First-principles data

PBEsol run on orthorhombic cobalt palladium silicide CoPdSi2 (Pmc21, No. 26) finished: conventional cell volume (Z = 2) = 102.9 Å³
MACE-MPA-0 (machine-learned potential) run on Zr5NO2 (C2/c) finished: conventional cell volume (32 atoms) = 487.5 Å³, volume per atom = 15.24 Å³
r2SCAN run on γ′-AlCu3 finished: conventional cell volume (8 atoms) = 96.32 Å³
HSE06 run on tetragonal MgB2GeN4 (I-42m, No. 121) finished: conventional cell volume (Z = 2) = 134.3 Å³, volume per atom = 8.393 Å³
PBEsol run on cubic HoOH (F-43m, No. 216) finished: conventional cell volume (Z = 4) = 141.7 Å³
PBEsol run on monoclinic zirconium niobium carbide Zr3Nb3C4 (C2, No. 5) finished: conventional cell volume (20 atoms) = 276.2 Å³
r2SCAN run on tetragonal NiSiAsO (P4/nmm, No. 129) finished: conventional cell volume = 109.4 Å³, number of atoms in the cell = 8
PBE run on tetragonal strontium calcium sulfide SrCaS2 (P4/mmm, No. 123) finished: conventional cell volume = 102.9 Å³, number of atoms in the cell = 4
PBE run on K2Dy4Cu4S9 (C2/m) finished: conventional cell volume (38 atoms) = 817.4 Å³, volume per atom = 21.51 Å³
PBEsol run on rhombohedral Ba4SiGe7 (R3, No. 146) finished: conventional cell volume (hexagonal axes) = 973.5 Å³, number of formula units Z = 3
r2SCAN run on hexagonal yttrium silver silicide YAgSi (P-62m, No. 189) finished: conventional cell volume (Z = 3) = 179.9 Å³, volume per atom = 19.99 Å³
r2SCAN run on monoclinic HfO2 (P21/c) finished: conventional cell volume (Z = 4) = 138.5 Å³
PBEsol run on rhombohedral intermetallic Ir2Pd3 (R-3m, No. 166) finished: conventional cell volume (hexagonal axes, 15 atoms) = 214.7 Å³
LDA run on orthorhombic AlGaB2Sb4 (Pmm2, No. 25) finished: conventional cell volume (8 atoms) = 187.2 Å³
r2SCAN run on orthorhombic yttrium gold sulfide Y2AuS (Cmcm, No. 63) finished: conventional cell volume (16 atoms) = 365.0 Å³
PET-OMAD-S (machine-learned potential) run on orthorhombic Ga3AlPd2Pt2Zr4 (Imm2, No. 44) finished: conventional cell volume = 402.2 Å³, number of formula units Z = 2, volume per atom = 16.76 Å³